DFT results

With r2SCAN+rVV10, we obtain for LaOs (P6_3/mmc, hexagonal) a mass per unit volume of 10.23 g cm⁻³, a formation energy with respect to competing phases of 122 meV per atom, a cohesive energy Ec of 6.34 eV atom⁻¹ and a N(EF) of 0.89 per eV per atom.
With DFT-r2SCAN, we obtain for AgCaF5 (P-1) a capacity for lithium uptake on discharge to 1.5 V of 331 mAh/g and a volumetric change when discharged against lithium to a 1.5 V cut-off of 3 %.
Calculations on MnBe3 (P6_3/mmc, hexagonal) with DFT-r2SCAN yield a calculated energy gap of 0.00 eV.
Calculations on KBCN (Ima2, orthorhombic) with r2SCAN+rVV10 yield a calculated energy gap of 0.24 eV.
With DFT-r2SCAN, we obtain for SrZnOTe (R3m, rhombohedral) a calculated direct gap Eg^dir of 2.47 eV.
With DFT-r2SCAN, we obtain for CaYPt2 (Fm-3m, cubic) a flat-surface absorptance averaged over the solar spectrum of 36 %, a plasmonic FOM (−Re ε/Im ε) at 633 nm of 0.92, a reflectivity R(λ = 633 nm) of 69 %, a visible light transmittance of a film 10 nm thick of 42 %, an absolute reflectance anisotropy between polarizations at 633 nm of 0 points and a plasma frequency anisotropy ωp,mid/ωp,max along the principal axes of 1.
With DFT-r2SCAN, we obtain for Zn2O(SeO4) (C2/c) (no spin) a formation enthalpy of -1.10 eV atom⁻¹.
Calculations on gamma-titanium aluminide with DFT-PBEsol yield a Debye characteristic temperature from elastic data of 567.5 K.